First-principles data

Within r2SCAN+U, the (100) surface plane of HfMnLa2O6 [P21/c] is found to have a specific surface energy of 1.27 J m⁻².
Within r2SCAN meta-GGA, the (001) surface of LaPdSn [Pnma] (ending in PdSn over La) is found to have a specific surface energy of 1.14 J m⁻².
The (221) surface plane of AuCu3-type Sn3Pr was studied in DFT-LDA, where its specific surface energy equals 0.71 J m⁻².
Within r2SCAN meta-GGA, the (321) surface plane of Sn2Na2S3 [I213] (remark: perhaps lowered by a distortion) is found to have a specific surface energy of 0.33 J m⁻².
Within r2SCAN meta-GGA, the (001) surface of Ag5Ga6O12 [Pmmn] is found to have a specific surface energy of 0.79 J m⁻².
The (112) surface plane of W2VTi [Immm] was studied in r2SCAN meta-GGA, where its specific surface energy equals 2.79 J m⁻².
The (310) surface of Mn4B6O13 [I-43m] was studied in r2SCAN+U (remark: may be polar), where its specific surface energy equals 1.25 J m⁻².
Within r2SCAN meta-GGA, the (101) surface of La2ZnSb4 [P-4m2] is found to have a specific surface energy of 0.74 J m⁻².